LiTl2UCl6 [P21/c]; r2SCAN+U; sizes of spin moments (with spin-orbit coupling, U) 2.60 μB; net spin moment (with spin-orbit coupling) 2.90 μB per formula unit